First-principles data

GGA-PBEsol gives PdHgCd2 [I4/mmm] an ω_log of 7.8 meV and an electron–phonon coupling constant times mean square phonon energy of 33 meV². GGA-PBEsol predicts that intermetallic RuIrInSn3 [R3m] has an ω_log of 9.7 meV, a defect-free London length λL of 46 nm, a superconducting coherence length in the clean limit of 103 nm, a superconducting gap anisotropy on the Fermi surface of 44 % and an electron–phonon coupling constant times mean square phonon energy of 126 meV². GGA-PBEsol gives copper arsenide (Cu2As) [P4/nmm] an ω_log of 10.9 meV, a defect-free London length λL of 37 nm, a superconducting coherence length in the clean limit of 2487 nm, an electron–phonon coupling constant times mean square phonon energy of 87 meV² and a superconducting thermodynamic critical field Bc at T = 0 K of 3 mT. GGA-PBEsol predicts that La3Sb2Te [Immm] has an ω_log of 12.7 meV and an electron–phonon coupling constant times mean square phonon energy of 36 meV². GGA-PBEsol gives intermetallic ZrCu4Ag [F-43m] an ω_log of 16.5 meV, a defect-free London length λL of 59 nm, a superconducting coherence length in the clean limit of 339 nm, a superconducting gap anisotropy on the Fermi surface of 47 % and an electron–phonon coupling constant times mean square phonon energy of 159 meV². GGA-PBEsol gives Mo2AlB [P63/mmc] an ω_log of 25.5 meV, a defect-free London length λL of 50 nm, a superconducting coherence length in the clean limit of 2289 nm and an electron–phonon coupling constant times mean square phonon energy of 529 meV². GGA-PBEsol predicts that intermetallic LiLuTl2 [P4/mmm] has an ω_log of 7.4 meV, a defect-free London length λL of 42 nm, a superconducting coherence length in the clean limit of 4193 nm and an electron–phonon coupling constant times mean square phonon energy of 52 meV². GGA-PBEsol predicts that intermetallic RaAu [Cmcm] has an ω_log of 6.0 meV and an electron–phonon coupling constant times mean square phonon energy of 14 meV². GGA-PBEsol gives AcAuHg [P-6m2] an ω_log of 5.5 meV, a defect-free London length λL of 49 nm, a superconducting coherence length in the clean limit of 2326 nm and an electron–phonon coupling constant times mean square phonon energy of 27 meV². GGA-PBEsol gives ordered Sr0.75Ca0.25 [Pm-3m] an ω_log of 7.1 meV and an electron–phonon coupling constant times mean square phonon energy of 13 meV². GGA-PBEsol gives rocksalt PaAs an ω_log of 11.3 meV and an electron–phonon coupling constant times mean square phonon energy of 15 meV². GGA-PBEsol gives Y4CuS3 [I4/mmm] an ω_log of 16.9 meV, a defect-free London length λL of 72 nm, a superconducting coherence length in the clean limit of 1313 nm and an electron–phonon coupling constant times mean square phonon energy of 158 meV². GGA-PBEsol predicts that intermetallic SrZn2 [Imma] has an ω_log of 9.2 meV, a defect-free London length λL of 64 nm, a superconducting coherence length in the clean limit of 933 nm and an electron–phonon coupling constant times mean square phonon energy of 59 meV². GGA-PBEsol predicts that actinium aluminum silicide (AcAlSi) [P-6m2] has an ω_log of 17.9 meV and an electron–phonon coupling constant times mean square phonon energy of 94 meV². GGA-PBEsol gives ScHf3BN3 [Pm-3m] an ω_log of 36.1 meV and an electron–phonon coupling constant times mean square phonon energy of 586 meV². GGA-PBEsol gives Pd4H3 [R-3m] an ω_log of 31.2 meV, a defect-free London length λL of 38 nm, a superconducting coherence length in the clean limit of 441 nm, a superconducting gap anisotropy on the Fermi surface of 86 % and an electron–phonon coupling constant times mean square phonon energy of 861 meV². GGA-PBEsol predicts that calcium nickel germanide (CaNi2Ge2) [I4/mmm] has an ω_log of 13.0 meV, a defect-free London length λL of 44 nm, a superconducting coherence length in the clean limit of 2077 nm and an electron–phonon coupling constant times mean square phonon energy of 120 meV². GGA-PBEsol gives TiBe [Pm-3m] an ω_log of 23.7 meV and an electron–phonon coupling constant times mean square phonon energy of 107 meV². GGA-PBEsol predicts that CoCuBe2 [P4/mmm] has an ω_log of 32.3 meV and an electron–phonon coupling constant times mean square phonon energy of 317 meV². GGA-PBEsol gives intermetallic CaZn [Cmcm] an ω_log of 11.2 meV, a defect-free London length λL of 47 nm, a superconducting coherence length in the clean limit of 2788 nm and an electron–phonon coupling constant times mean square phonon energy of 73 meV². r²SCAN predicts that technetium ruthenium carbide (Tc2RuC) [P-3m1] has an ω_log of 24.8 meV, a clean-limit London penetration depth (r2SCAN) of 41 nm, a r2SCAN superconducting coherence length in the clean limit of 247 nm, a superconducting gap variation over the Fermi surface (r2SCAN) of 62 % and a λep⟨(ħω)²⟩ with the r²SCAN functional of 525 meV². GGA-PBEsol gives intermetallic RaAgAu [P-6m2] an ω_log of 6.4 meV and an electron–phonon coupling constant times mean square phonon energy of 13 meV². GGA-PBEsol predicts that Ra4AuHg2Tl [R-3m] has an ω_log of 5.1 meV, a defect-free London length λL of 58 nm, a superconducting coherence length in the clean limit of 1343 nm and an electron–phonon coupling constant times mean square phonon energy of 17 meV². GGA-PBEsol gives half-Heusler CuCdSb an ω_log of 10.1 meV and an electron–phonon coupling constant times mean square phonon energy of 50 meV². GGA-PBEsol predicts that FeB-type thorium monosilicide has an ω_log of 15.1 meV, a defect-free London length λL of 80 nm, a superconducting coherence length in the clean limit of 1004 nm and an electron–phonon coupling constant times mean square phonon energy of 186 meV².